According to r2SCAN+rVV10, Ca5Sn2As6 (Pbam) has a conventional cell volume of 660.9 Å³ and a number of formula units Z of 2.
At the PET-OMat-S (machine-learned potential) level, WTa$_2$B$_6$ (R$\bar{3}$m) shows a conventional cell volume (hexagonal axes, 27 atoms) of 246.1 Å³.
According to SOGGA11, Ge4SnSSe4 (R3m) has a conventional cell volume (hexagonal axes, 30 atoms) of 635.9 Å³.
According to r2SCAN meta-GGA, PdLu$_2$N$_2$ (P4/nmm) has a conventional cell volume (Z = 2) of 138.7 Å³.
According to r2SCAN+U, V$_3$(PO$_4$)$_2$ (vanadium(II) phosphate) (Cmc2$_1$) has a conventional cell volume of 1212 Å³ and a number of formula units Z of 8.
At the DFT-LDA level, Ge$_5$C$_3$ (P$\bar{4}$3m) shows a conventional cell volume (Z = 1) of 109.7 Å³ and a volume per atom of 13.71 Å³.
At the DFT (PBEsol) level, Cu$_2$SrO$_2$ (I4$_1$/amd) shows a conventional cell volume of 285.8 Å³ and a number of atoms in the cell of 20.
At the DFT-LDA level, tetragonal PbTiO3 (P4mm) (remark: doubtful: it relaxed to a cell whose proportions differ from the given one's by over 8%) shows a conventional cell volume (5 atoms) of 59.92 Å³.
According to EAM (force field), Ni$_3$Pt$_2$Fe$_2$ (Cmmm) has a conventional cell volume of 164.6 Å³ and a number of formula units Z of 2.
According to r2SCAN+rVV10, AlGaCu$_2$O$_4$ (P$\bar{3}$m1) has a conventional cell volume of 82.40 Å³ and a number of formula units Z of 1.
According to PET-OMAD-S (machine-learned potential), PbZnAg$_2$S$_2$Te$_2$ (Fmm2) has a conventional cell volume (32 atoms) of 856.4 Å³.
According to r2SCAN meta-GGA, CuW$_4$Nb$_2$Ta (R$\bar{3}$m) has a conventional cell volume (hexagonal axes, Z = 3) of 388.3 Å³.